First-principles data

Q: What does DFT-r2SCAN give for CrZn2MgN4 (Pmn2_1)?
A: The mean Bader charge (Mg) is 1.71 e, the mean Bader charge (Zn) is 1.16 e, the mean Bader charge (Cr) is 1.86 e and the mean Bader charge (N) is -1.47 e.